When tetragonal Rb<sub>2</sub>ReBr<sub>5</sub>Cl [I4mm, #107] is calculated with r2SCAN+rVV10, the absolute value of the nuclear quadrupole coupling constant of rhenium is 201 MHz, the highest nuclear quadrupole resonance frequency of rhenium is 60.3 MHz, the zz component of the Cl electric-field-gradient tensor in its principal axis system is 14.2 ×10²¹ V/m², the Cl-site field-gradient asymmetry parameter is 0.01, the absolute value of the nuclear quadrupole coupling constant of chlorine is 28.1 MHz and the highest nuclear quadrupole resonance frequency of chlorine is 14.1 MHz. We ran DFT-r2SCAN on orthorhombic Hf<sub>2</sub>Rh<sub>5</sub>Sb [Pbam, #55] and found that its absolute value of the nuclear quadrupole coupling constant of antimony is 145 MHz and its highest nuclear quadrupole resonance frequency of antimony is 42.5 MHz.